First-principles data

## Al6Ni5 (P-3m1), spin-orbit: if heavy
r2SCAN with the coupling to phonons results
γ (r2SCAN, with SOC correction if any): 13.48 mJ/(mol K²)

## Sn2AgTh (I4/mmm)
Eliashberg theory (on r2SCAN's linear response, with PBEsol's spin-orbit correction) results
γ (r2SCAN, with SOC correction if any): 6.81 mJ/(mol K²)
r2SCAN superconducting critical temperature from the anisotropic Eliashberg equations with any spin–orbit coupling (SOC) correction applied: 0.3 K
λep (r2SCAN, with any SOC correction): 0.44
Tc (iso. Eliashberg, r2SCAN, incl. any SOC correction): 0.3 K
clean-limit London penetration depth (r2SCAN, with any spin-orbit correction): 65 nm
r2SCAN superconducting coherence length in the clean limit, including any spin-orbit correction: 1756 nm

## CsCl-type RuSc
r2SCAN with the coupling to phonons results
γ (r2SCAN, with SOC correction if any): 4.58 mJ/(mol K²)

## Cd3Li8 (R-3m)
r2SCAN with the coupling to phonons results
γ (r2SCAN, with SOC correction if any): 17.57 mJ/(mol K²)

## Cd3Ni2La2 (Cmmm)
r2SCAN with the coupling to phonons results
γ (r2SCAN, with SOC correction if any): 16.17 mJ/(mol K²)

## Al3CuNi4 (Cmmm), spin-orbit: if heavy
r2SCAN with the coupling to phonons results
γ (r2SCAN, with SOC correction if any): 13.01 mJ/(mol K²)

## Y5S4Br (I4/m)
r2SCAN with the coupling to phonons results
γ (r2SCAN, with SOC correction if any): 22.31 mJ/(mol K²)